Computed values

compound  functional  remark  VBO (film − the substrate) [eV]  CBO (film − the substrate) [eV]
K3OI (100) (Pm-3m)/ZnO (10-10) (P6_3mc) heterojunction  r²SCAN+rVV10 with HSE06 band edges  -  1.37  1.21
LiB3O5 (100) (Pna2_1)/RbLaS2 (10-14) (R-3m) heterojunction  r²SCAN+rVV10 with HSE06 band edges  -  -2.89  2.10
SiC2N4 (110) (Pn-3m)/BeS (110) (F-43m) heterojunction  r²SCAN+rVV10 with HSE06 band edges  -  -0.19  1.30
KCl (100) (Fm-3m)/SnTe (100) (Fm-3m) heterojunction  r²SCAN+rVV10 with HSE06 band edges  -  -3.91  2.43
LaCuOSe (102) (P4/nmm)/Si3Ge (110) (P-4m2) [diamond structure (100)] heterojunction  r²SCAN+rVV10 with HSE06 band edges  -  -0.78  1.02
AgAlS2 (101) (I-42d)/SrZrO3 (100) (Pm-3m) heterojunction  r²SCAN+rVV10 with HSE06 band edges  -  1.35  -0.304
CaSc2O4 (001) (Pnma)/PbTe (100) (Fm-3m) heterojunction  r²SCAN+rVV10 with HSE06 band edges  -  -2.56  2.25
Fm-3m CaO(100) on Fm-3m Rb2Se(111)  r²SCAN+rVV10 with HSE06 band edges  -  -0.946  1.73
Cu2CdGeSe4 (001) (I-42m)/PdS2 (001) (Pbca) heterojunction  r²SCAN+rVV10 with HSE06 band edges  -  0.0405  -0.0375
ZnGa2O4 (100) (Fd-3m)/AgGaS2 (101) (I-42d) heterojunction  r²SCAN+rVV10 with HSE06 band edges  -  -2.12  0.0316
BaO (100) (Fm-3m)/ZrMo2O8 (001) (C2/c) heterojunction  r²SCAN+rVV10 with HSE06 band edges  -  3.09  1.99
TiS3 (001) (P2_1/m)/WS2 (0001) (P6_3/mmc) heterojunction  r²SCAN+rVV10 with HSE06 band edges  -  -0.37  -0.79
NdS2 (100) (P2_1/c)/CaZrO3 (010) (Pnma) heterojunction  r²SCAN+rVV10 with HSE06 band edges  4f levels left out  2.70  -1.92
TiO2 (101) (I4_1/amd)/PbTi3O7 (100) (P2_1/m) heterojunction  r²SCAN+rVV10 with HSE06 band edges  -  -1.67  -1.36
InSb (110) (F-43m)/CdZnTe2 (100) (P-4m2) [zincblende (110)] heterojunction  r²SCAN+rVV10 with HSE06 band edges  not checked against measurements  0.76  -0.68
AgYTe2 (100) (P-42_1m)/InP (110) (F-43m) heterojunction  r²SCAN+rVV10 with HSE06 band edges  -  0.478  0.533